Calculated properties

NiIrCl6 (P-31c)
functional: r²SCAN+U+rVV10
net moment per formula unit: 1.00 μB

NiCu3Al4 (Im-3m)
functional: r2SCAN
net magnetic moment: 0.00 μB/formula unit

monoclinic BaO₆ (C2/c)
functional: r2SCAN
net magnetic moment: 4.00 μB/formula unit

rhombohedral CrLiSe₂ (R-3m)
functional: r2SCAN
total spin moment: 0.00 μB/formula unit